DFT results

Ti3ReCo2 (P4/mmm) | PET-OMat-S (machine-learned potential) | unit cell volume 83.73 Å³ | number of atoms in the cell 6
tetragonal Mo5Sb4 (I4/m, #87) | r²SCAN | unit-cell volume 356.7 Å³ | number of formula units Z 2 | volume per atom 19.82 Å³
orthorhombic osmium diboride (Pmmn, #59) | r²SCAN | cell volume 54.90 Å³ | number of formula units Z 2
half-Heusler LiMgSb (F-43m) | r²SCAN | unit cell volume (12 atoms) 292.0 Å³
tetragonal MgHf3Pd12 (P4/mmm, #123) | r²SCAN | unit cell volume 250.7 Å³ | number of formula units Z 1
rhombohedral Tb4CuS3 (R-3m, #166) | r²SCAN | unit-cell volume (hexagonal axes) 523.2 Å³ | number of formula units Z 3
hexagonal NbNiB (P-62m, #189) | r²SCAN | cell volume (9 atoms) 98.91 Å³ | volume per atom 10.99 Å³
tetragonal CmSi2 (I41/amd, #141) | HSE06 (remark: doubtful: it relaxed to a cell whose proportions differ from the given one's by over 8%) | unit-cell volume 238.4 Å³ | number of atoms in the cell 12
orthorhombic PoO2 (polonium dioxide) (Pbca, #61) | r²SCAN | cell volume 356.2 Å³ | number of atoms in the cell 24
Li2SnF6 (P-31m) | r²SCAN | cell volume (Z = 1) 95.63 Å³
TaNbS5 (Amm2) | SevenNet-0 (machine-learned potential) (remark: doubtful: it relaxed to a cell whose proportions differ from the given one's by over 8%) | unit-cell volume 352.3 Å³ | number of atoms in the cell 14
monoclinic AgTiNbO5 (C2/m, #12) | r²SCAN | unit cell volume (Z = 4) 447.7 Å³
orthorhombic NbAu3 (Pmmn, #59) | r²SCAN | volume of the conventional unit cell (8 atoms) 139.0 Å³
BaPb2F6 (P-6) | PBE0 | volume of the unit cell (9 atoms) 147.6 Å³
Na2BrCl (P4/mmm) | PBEsol | cell volume V 95.83 Å³ | number of atoms in the cell 4
IrAuF6 (R-3) | PBEsol | cell volume (hexagonal axes) 339.8 Å³ | number of atoms in the cell 24